{"formula": "Cu3In2AlO6", "sg": "C2/m", "xc": "LDA", "remark": "doubtful: it includes the strain energy of another functional's geometry", "ΔEf [eV per atom]": -1.6}
{"formula": "TlSbTeSe", "sg": "R3m", "xc": "r2SCAN", "total magnetic moment per atom [μ_B/atom]": 0.0}